Simulation summary

r²SCAN+rVV10 with HSE06 band edges run on V2O5(001) [P21/m]/BeS(111)B [F-43m] interface finished: valence offset (film less substrate) = -1.95 eV, conduction offset (film less substrate) = -3.20 eV
r²SCAN+rVV10 with HSE06 band edges run on YI3(0001) [R-3]/SiS2(010) [Ibam] interface finished: valence offset (film less substrate) = 0.130 eV, conduction offset (film less substrate) = -0.366 eV
r²SCAN+rVV10 with HSE06 band edges run on CsICl2(01-12) [R-3m]/Si(110) [Fd-3m] interface finished: valence offset (film less substrate) = 0.126 eV, conduction offset (film less substrate) = 2.22 eV
r²SCAN+rVV10 with HSE06 band edges run on GaN(0001)A [P63mc]/BP(111)B [F-43m] interface finished: valence offset (film less substrate) = -1.55 eV
r²SCAN+rVV10 with HSE06 band edges run on GeF2(100) [P212121]/MgTiO3(01-12) [R-3] interface, fit 2 finished: valence offset (film less substrate) = 1.20 eV, conduction offset (film less substrate) = 1.08 eV
r²SCAN+rVV10 with HSE06 band edges run on MgS(100) [Fm-3m]/Ba3GeO(010) [Pnma] interface finished: valence offset (film less substrate) = -2.80 eV, conduction offset (film less substrate) = 0.457 eV
r²SCAN+rVV10 with HSE06 band edges run on PbS(100) [Fm-3m]/Ge(110) [Fd-3m] interface, fit 2 finished: valence offset (film less substrate) = -0.155 eV, conduction offset (film less substrate) = -0.382 eV
r²SCAN+rVV10 with HSE06 band edges run on CaPtO3(110) [Cmcm]/Si2N2O(110) [Cmc21] interface finished: valence offset (film less substrate) = -0.16 eV, conduction offset (film less substrate) = -3.70 eV
r²SCAN+rVV10 with HSE06 band edges run on Na2O(111) [Fm-3m]/InS(010) [Pnnm] interface finished: valence offset (film less substrate) = 0.84 eV, conduction offset (film less substrate) = 2.54 eV
r²SCAN+rVV10 with HSE06 band edges run on Na2O(110) [Fm-3m]/ZnSe(110) [F-43m] interface finished: valence offset (film less substrate) = -2.09 eV, conduction offset (film less substrate) = -0.839 eV
HSE06 run on AgInS2(110) [I-42d]/CuInSe2(110) [I-42d] interface, fit 2 (remark: not checked against measurements) finished: valence offset (film less substrate) = -0.72 eV, conduction offset (film less substrate) = 0.00 eV
r²SCAN+rVV10 with HSE06 band edges run on SnF4(001) [I4/mmm]/SrHfO3(010) [Pnma] interface finished: valence offset (film less substrate) = -4.25 eV, conduction offset (film less substrate) = -4.44 eV
r²SCAN+rVV10 with HSE06 band edges run on Sr2Nb2O7(010) [Cmc21]/LaTaO4(100) [P21/c] interface finished: valence offset (film less substrate) = -0.66 eV, conduction offset (film less substrate) = -1.61 eV
r²SCAN+rVV10 with HSE06 band edges run on SrHCl(001) [P4/nmm]/CdO(100) [Fm-3m] interface finished: valence offset (film less substrate) = -0.96 eV, conduction offset (film less substrate) = 3.20 eV
r²SCAN+rVV10 with HSE06 band edges run on CaTiO3(001) [Pnma]/CeO2(110) [Fm-3m] interface finished: valence offset (film less substrate) = -0.96 eV, conduction offset (film less substrate) = -0.51 eV
r²SCAN+rVV10 with HSE06 band edges run on P63cm GdInO3(10-10) on F-43m GaN(100) (remark: 4f levels left out) finished: valence offset (film less substrate) = -1.18 eV, conduction offset (film less substrate) = -0.641 eV
r²SCAN+rVV10 with HSE06 band edges run on CaF2(110) [Fm-3m]/PbTiO3(100) [P4mm] interface finished: valence offset (film less substrate) = -3.62 eV, conduction offset (film less substrate) = 3.02 eV
r²SCAN+rVV10 with HSE06 band edges run on LaLuO3(001) [Pnma]/Ba2CaWO6(112) [I4/m] interface finished: valence offset (film less substrate) = 0.607 eV, conduction offset (film less substrate) = 2.92 eV
r²SCAN+rVV10 with HSE06 band edges run on Bi2O2Se(103) [I4/mmm]/ThO2(110) [Fm-3m] interface finished: valence offset (film less substrate) = 1.57 eV
r²SCAN+rVV10 with HSE06 band edges run on Bi2Se3O10(110) [C2/c]/RbCl(100) [Fm-3m] interface finished: valence offset (film less substrate) = -0.38 eV
r²SCAN+rVV10 with HSE06 band edges run on RbHgF3(110) [Pm-3m]/CuAlS2(110) [I-42d] interface finished: valence offset (film less substrate) = -1.28 eV, conduction offset (film less substrate) = -2.19 eV
r²SCAN+rVV10 with HSE06 band edges run on LaBO3(100) [Pnma]/Ga2Te5(101) [I4/m] interface finished: valence offset (film less substrate) = -3.23 eV, conduction offset (film less substrate) = 2.01 eV
r²SCAN+rVV10 with HSE06 band edges run on Pn-3m SiC2N4(110) on P-4m2 Ga2AsP(100) [zincblende (110)] finished: valence offset (film less substrate) = -1.92 eV, conduction offset (film less substrate) = 1.88 eV
r²SCAN+rVV10 with HSE06 band edges run on CaF2(111) [Fm-3m]/BN(0001) [P63/mmc] interface finished: valence offset (film less substrate) = -2.80 eV, conduction offset (film less substrate) = 1.18 eV